Computed values

formula	space group	theory	remark	energy of formation [eV/atom]
Cu₂ZnSiTe₂S₂	C2	r2SCAN	-	-0.39
BaLaZn₄	P6/mmm	SG4	-	-0.24
KTlSiS₃	C2/m	r2SCAN+rVV10	-	-1.00
TiCo₂NiAl₂	Amm2	RPA@r2SCAN	-	-0.50
SrAg2Ga6	Immm	r2SCAN	-	-0.17
Y₂Ni₂Sn	Immm	MACE-MPA-0 (machine-learned potential)	-	-0.60
Ca₅Mg₄Al	P4/mmm	r2SCAN	-	-0.11
Y3Sc3P2As3Sb	Cm	OFR2	doubtful: it includes the strain energy of another functional's geometry	-1.51